Calculated properties

crystal & space group & theory & remark & result \\
\hline
Nd3BiO4Cl4 & Pmm2 & r²SCAN & - & unit cell volume (Z = 1) 224.4 Å³ \\
rhombohedral TlErTe2 & R-3m, rhombohedral & r2SCAN+rVV10 & - & unit cell volume (hexagonal axes) 401.4 Å³; number of formula units Z 3 \\
B2 CaPd & - & r²SCAN & - & unit cell volume 43.38 Å³; number of formula units Z 1; volume per atom 21.69 Å³ \\
trigonal MgMn7S4Se4 & P3m1, trigonal & PET-OMat-S (machine-learned potential) & not the ground state & unit cell volume 389.1 Å³; number of atoms in the cell 16; volume per atom 24.32 Å³ \\
orthorhombic Ta3BN & Pnma, orthorhombic & r2SCAN+rVV10 & - & unit cell volume (Z = 4) 248.6 Å³ \\
monoclinic La3CuO6 & P2/m, monoclinic & r²SCAN & - & unit cell volume 148.6 Å³; number of atoms in the cell 10 \\
tetragonal CsAlF4 & I-4m2, tetragonal & PET-MAD-S 1.6 (machine-learned potential) & - & unit cell volume (12 atoms) 230.1 Å³; volume per atom 19.18 Å³ \\
trigonal InScNP & P3m1, trigonal & GGA-PBE & - & unit cell volume 79.38 Å³; number of atoms in the cell 4 \\